* Ti47VBeGe47 [No. 6]: r2SCAN meta-GGA unit cell volume 1522 Å³, number of atoms in the cell 96, volume per atom 15.85 Å³
* In5P2N2Sb [No. 8]: r2SCAN meta-GGA volume of the unit cell 450.8 Å³, number of atoms in the cell 20
* Al2GeAs2Te [R3m]: r2SCAN meta-GGA volume of the conventional unit cell (hexagonal axes, 18 atoms) 441.7 Å³
* NaBiS2 [I41/amd]: r2SCAN meta-GGA volume of the unit cell (Z = 4) 375.4 Å³
* Cu2AuIn [No. 123]: optPBE-vdW unit cell volume (Z = 1) 64.72 Å³, volume per atom 16.18 Å³
* Sr3LaAg4 [No. 166]: DFT (PBEsol) unit cell volume (hexagonal axes, Z = 3) 665.8 Å³
* Sb3O4F [No. 13]: r2SCAN+rVV10 cell volume 254.4 Å³, number of atoms in the cell 16
* Ba2LuAsO6 [No. 225]: DFT (PBEsol) volume of the unit cell 531.3 Å³, number of formula units Z 4
* NbAs [No. 187]: r2SCAN meta-GGA unit-cell volume (2 atoms) 35.20 Å³
* Ge2Si3As [R-3m]: r2SCAN+D4 cell volume V (hexagonal axes, 36 atoms) 786.6 Å³
* SrLaTi2O6 [No. 121]: MACE-MPA-0 (machine-learned potential) cell volume 246.6 Å³, number of atoms in the cell 20, volume per atom 12.33 Å³
* TiAg [Pmma]: DFT (PBEsol) unit cell volume (4 atoms) 65.23 Å³
* TiNbMoZn [No. 99]: DFT (PBEsol) volume of the unit cell 62.40 Å³, number of atoms in the cell 4
* Ca2Fe7O12 [No. 12]: r2SCAN+U cell volume V 497.3 Å³, number of atoms in the cell 42, volume per atom 11.84 Å³
* MgV4O5 [C2/m]: r2SCAN meta-GGA unit-cell volume 194.2 Å³, number of atoms in the cell 20
* MgNiIn [No. 70]: r2SCAN meta-GGA volume of the unit cell 823.2 Å³, number of formula units Z 16, volume per atom 17.15 Å³
* TiCu2Al [No. 225]: PET-OMat-S (machine-learned potential) volume of the conventional unit cell 217.9 Å³, number of atoms in the cell 16
* Y3LuSi4 [No. 8]: DFT (PBEsol) volume of the conventional unit cell (Z = 4) 662.5 Å³
* ScZrTi2Sb2 [I4mm]: DFT (PBEsol) unit cell volume (12 atoms) 240.9 Å³
* Cr3Ni12Zn [No. 123]: DFT (PBEsol) cell volume (16 atoms) 170.9 Å³, volume per atom 10.68 Å³
* Ag3CoF6 [No. 12]: r2SCAN+U unit cell volume (20 atoms) 300.8 Å³
* Y2MgTe3 [No. 167]: r2SCAN+rVV10 unit cell volume (hexagonal axes) 1052 Å³, number of atoms in the cell 36
* HfZrS3Se [No. 8]: optPBE-vdW cell volume V 290.5 Å³, number of formula units Z 2, volume per atom 24.21 Å³
* GaAs [No. 10]: mBEEF conventional cell volume 36.67 Å³, number of atoms in the cell 2